Calculated properties

α-calcium fluoride was studied in SCAN+rVV10, where its hole eff. mass (directional harmonic avg.) equals 1.961 m_e.

Within r2SCAN, Ba4GaTaO8 [Cmmm] (at 600 K) is found to have a lattice thermal conductivity along the a axis within a single 100 nm grain of 2.2 W/m·K, a κL ∥ b (within one 100 nm grain) of 1.5 W/m·K and a κL ∥ c (within one 100 nm grain) of 2.1 W/m·K.

Ba6Y2Ga4O15 [P2/c, #13] was studied in r2SCAN, where its convex hull distance ΔE_hull equals 0.0 meV/atom, its cohesion energy equals 5.64 eV/atom and its theoretical density equals 5.75 g/cc.

Within r2SCAN, Zr2Rh5Ir [Pbam] is found to have a ρλ product along the least favorable axis of 10.8 ×10⁻¹⁶ Ω m².

ScAu3 [Pmmn, #59] was studied in r2SCAN, where its single-axis rms displacement u_rms (Sc, 0 K) equals 0.046 Å and its single-axis rms displacement u_rms (Au, 0 K) equals 0.034 Å.

CaLaCuS3 [Pnma, #62] was studied in r2SCAN, where its ΔHf equals -1.93 eV/atom.

SrAuIn [P-6m2, #187] was studied in r2SCAN, where its ρλ product along the least favorable axis equals 14.8 ×10⁻¹⁶ Ω m².

Sr3AlTi2O9 [P-3m1, #164] was studied in r2SCAN, where its TMF equals 67 K, its Weiss temperature equals 67 K and its magnon bandwidth W equals 628 meV.

Within r²SCAN+rVV10, CsTlGeS3 [P-1, #2] is found to have a splitting of the top two valence bands of 0.28 eV.

Ba3Ca5 [R-3m, #166] was studied in r2SCAN, where its average Bader charge of Ba equals 0.09 e and its average Bader charge of Ca equals 0.00 e.

a-HfO2–Al2O3–La2O3 (85.1 mol% HfO2, 10.3 mol% Al2O3, 4.6 mol% La2O3) was studied in r²SCAN+rVV10 (remark: a learned potential made the glass), where its optical relative permittivity ε_opt equals 4.17 and its static dielectric constant κ equals 20.5.

Within r2SCAN, amorphous Si0.9Ta0.1O1.25N0.53 on 4H-SiC (remark: a learned potential made the glass) is found to have a density of the dielectric of 3.017 g/cc and a high-frequency dielectric constant of the insulator of 2.772.